Simulation summary

compound & symmetry & theory & result \\
\hline
CdAg$_{2}$SiTe$_{4}$ & I$\bar{4}$2m & PET-OMat-S (machine-learned potential) & cell volume 518.7 Å³; number of atoms in the cell 16; volume per atom 32.42 Å³ \\
TlCa$_{5}$Co$_{2}$Se$_{8}$O$_{24}$ & C2 & r2SCAN+U & cell volume (Z = 4) 2598 Å³; volume per atom 16.24 Å³ \\
LiScN2F2 & P21/c & PET-MAD-S 1.6 (machine-learned potential) & unit cell volume 139.4 Å³; number of atoms in the cell 12 \\
CuPd$_{2}$Hf & P4/mmm & r2SCAN meta-GGA & conventional cell volume 62.52 Å³; number of atoms in the cell 4 \\
PbHfO3 & Pbam & HSE06 hybrid DFT & unit cell volume 566.0 Å³; number of formula units Z 8 \\
SrBaS$_{2}$O$_{8}$ & P$\bar{3}$m1 & HSE06 hybrid DFT & unit cell volume 204.1 Å³; number of formula units Z 1 \\
In$_{2}$SeS$_{2}$ & I4$_{1}$md & HSEsol & unit cell volume 607.0 Å³; number of formula units Z 4 \\
Sn3GeSe4 & P4/mmm & r2SCAN meta-GGA & volume of the unit cell 208.1 Å³; number of formula units Z 1 \\
CdIn2S4 & I-4 & DFT (PBEsol) & volume of the conventional unit cell 353.1 Å³; number of formula units Z 2 \\
Sn$_{2}$Cu$_{3}$Pd$_{3}$ & R$\bar{3}$m & DFT (PBE) & conventional cell volume (hexagonal axes, 24 atoms) 373.0 Å³; volume per atom 15.54 Å³ \\
MoNbAs$_{2}$S$_{4}$ & P2$_{1}$/m & r2SCAN meta-GGA & cell volume 332.0 Å³; number of formula units Z 2 \\
RhPtSb6 & C2/m & r2SCAN+rVV10 & unit cell volume 823.0 Å³; number of atoms in the cell 32 \\
silicon (Si) & Pm$\bar{3}$m & optB88-vdW & conventional cell volume (1 atom) 17.13 Å³ \\
Ba3As14 & P21/c & SCAN & unit-cell volume 975.5 Å³; number of formula units Z 2 \\
Ba2Ag2Bi2Se3S3 & Pm & DFT (PBEsol) & volume of the conventional unit cell (12 atoms) 321.8 Å³ \\
ZrAuAgK$_{2}$Te$_{4}$ & C222 & r2SCAN meta-GGA & cell volume V 605.1 Å³; number of atoms in the cell 18 \\